{"compound": "Ho3CoSi2", "space_group": "Pnma, orthorhombic", "method": "DFT (r2SCAN)", "volume of the conventional unit cell [Å³]": 508.8, "number of formula units Z": 4}
{"compound": "Ti2Co", "space_group": "I4/mcm, tetragonal", "method": "rVV10", "unit cell volume (12 atoms) [Å³]": 179.8, "volume per atom [Å³]": 14.98}